First-principles data

DFT (LDA) predicts that D022 NbAl3 [I4/mmm] has a formation energy of -0.4 eV per atom.

PBEsol+D3(BJ) predicts that a 2D slab of BiSbSeTe2 [R3m] (2 layers thick) has a calculated band gap of 0.4 eV.